Calculated properties

r2SCAN gives MgSc2Y [Immm, orthorhombic] a ρλ along the worst axis of 24.2 ×10⁻¹⁶ Ω m².
r2SCAN gives Sn4Rh2La [Pnma, orthorhombic] a ρλ along the worst axis of 81.1 ×10⁻¹⁶ Ω m².